Formula, Symmetry, Theory, Result
BaSnTe2, "R-3m, #166", WC, "unit cell volume (hexagonal axes, Z = 3) 439.2 Å³"
alpha-CdSO4, -, revPBE, unit cell volume (12 atoms) 165.0 Å³
In5PAs2Sb2, "R3m, #160", GGA-PBE, unit cell volume (hexagonal axes) 949.7 Å³; number of formula units Z 3
ZrO2, "R-3m, #166", r2SCAN+D3(BJ), unit cell volume (hexagonal axes) 365.5 Å³; number of atoms in the cell 27; volume per atom 13.54 Å³
BaInP, "P3m1, #156", r²SCAN, unit cell volume 94.40 Å³; number of formula units Z 1
FrRb2I2Br, Cm, GGA-PBEsol, unit cell volume (Z = 4) 1169 Å³
SnPbSe2, "R-3m, #166", PET-MAD-S 1.6 (machine-learned potential), unit cell volume (hexagonal axes) 342.6 Å³; number of atoms in the cell 12
InAlO3, "R3m, #160", PBE+D3(BJ), unit cell volume (hexagonal axes) 180.4 Å³; number of formula units Z 3
Ba2TiSnS6, "P4mm, #99", SevenNet-l3i5 (machine-learned potential), unit cell volume 268.5 Å³; number of formula units Z 1; volume per atom 26.85 Å³
CsYHgF6, "Pmmm, #47", r²SCAN, unit cell volume 201.7 Å³; number of atoms in the cell 9
LaInO3, "Cmcm, #63", r²SCAN, unit cell volume (Z = 4) 275.8 Å³
Sr3PbS, "Pm-3m, #221", SOGGA11, unit cell volume (Z = 1) 193.4 Å³; volume per atom 38.68 Å³
2H-MoSe2, P63/mmc, MS2, unit cell volume (Z = 2) 129.9 Å³
Tl2CaF4, "Pbca, #61", r2SCAN+rVV10, unit cell volume (Z = 4) 528.4 Å³
YSc2N3, P-3m1, GGA-PBEsol, unit cell volume 73.06 Å³; number of formula units Z 1
CaMgZrO4, "Pmc21, #26", r²SCAN, unit cell volume (28 atoms) 327.3 Å³